DFT results

Calculations on CdIn2O4 in R3m with hybrid DFT (HSE06) yield a formation energy of -1.47 eV per atom.

In experiments on FeSiO3 (Pbca), the bulk modulus is 100 GPa (orthoferrosilite). With r2SCAN+U, we obtain for iron(II) metasilicate orthopyroxene a bulk modulus B$_{0}$ of 93 GPa.

Calculations on BaAg$_{2}$MnO$_{4}$ in I222 with DFT (r2SCAN) yield a formation energy of -1.50 eV per atom.

Calculations on Cs$_{2}$Y$_{2}$NpSe$_{6}$ in C2/m with r2SCAN+rVV10 shifted to the HSE06 gap yield a long-wavelength refractive index of 2.21, an electronic dielectric constant of 4.86, a refractive index n (λ = 589 nm) of 2.34, a static electronic birefringence of 0.146, an optical birefringence at 589 nm of 0.209 and an E$_{onset}$ (direct absorption, α = 1/μm) of 2.76 eV.

With r2SCAN+rVV10, we obtain for ML MoSSe (S side down) supported on RhTe$_{2}$ a W$_{ad}$ (unrelaxed) of 0.322 J/m^2, a height of the monolayer above the substrate surface of 3.294 Å, a contact work function of 5.198 eV and an E$_{vac}$(with sheet) − E$_{vac}$(without sheet) of -0.913 eV.

With r2SCAN with HSE06 band edges, we obtain for a film of CrP$_{2}$ on 4H-SiC(000$\bar{1}$) (remark: this method failed its lab check) an E$_{c}$ − E$_{F}$ at the interface of 1.36 eV and an E$_{F}$ − E$_{v}$ at the interface of 1.78 eV.

With hybrid DFT (HSE06), we obtain for Ca$_{2}$Hf$_{7}$O$_{16}$ in R$\bar{3}$ an electronic dielectric constant of 3.98, an index of refraction of 2.00, a birefringence δ of 0.017, a normal-incidence reflectance below the band gap of 0.110 and an electronic polarizability of 36.3 Å³ per formula unit.

Calculations on NaCo2Mo2O10H3 in C2/m with hybrid DFT (HSE06) yield a calculated smallest direct gap of 4.02 eV.

Calculations on Li$_{2}$TlCa$_{4}$InO$_{8}$ in P2 with r2SCAN+rVV10 yield a density of 5.18 g/cm^3, a formation energy ΔE$_{cp}$ relative to the most competing phases of 19 meV/atom and a crystal binding energy relative to isolated atoms of 4.94 eV per atom.

Calculations on a potassium interstitial in alpha-germanium (at the chemical potential limit most favorable to the defect) with r2SCAN with HSE06 band edges yield a formation energy ΔE$_{f}$ with the Fermi level at the center of the bandgap of 3.99 eV.

With DFT (r2SCAN), we obtain for ZrCrCo4 in F-43m a Zr 4d electron count per atom (filled states) of 3.3, a barycentre of the filled part of the Zr 4d band referenced to the Fermi energy of -2.53 eV, a Cr 3d electron count per atom (filled states) of 5.0, a barycentre of the filled part of the Cr 3d band referenced to the Fermi energy of -1.55 eV, a Co 3d electron count per atom (filled states) of 7.7 and a barycentre of the filled part of the Co 3d band referenced to the Fermi energy of -2.73 eV.

With HSEsol, we obtain for the (0001) facet of Zn$_{4}$Al$_{3}$ in P6$_{3}$/m (4.6 Å thick layer) (remark: doubtful) a N(E) within ~0.2 eV of E$_{F}$ of 0.379 states/eV per atom.

Calculations on V$_{5}$Mo$_{4}$Ru in P4/mmm with DFT (r2SCAN) yield a nearest-neighbour bond length d(V–Mo) of 2.62 Å and a nearest-neighbour bond length d(V–Ru) of 2.63 Å.

Calculations on C10H14B2Cl4MnN2O4 in P-1 with hybrid DFT (HSE06) yield a calculated smallest direct gap of 2.62 eV.

Calculations on interstitial Cl in Pd7B3 in P63mc with DFT (r2SCAN) yield a M$_{tot}$(host cell + one Cl atom) − M$_{tot}$(host cell) of 0.00 μ_B.

Calculations on an antimony vacancy in Ca$_{2}$Sb in I4/mmm (at the chemical potential limit most favorable to the defect) with r2SCAN+rVV10 with HSE06 band edges (remark: further charges may be stable) yield a defect formation energy of the +1 charge state for E$_{F}$ at the valence band edge of 0.57 eV.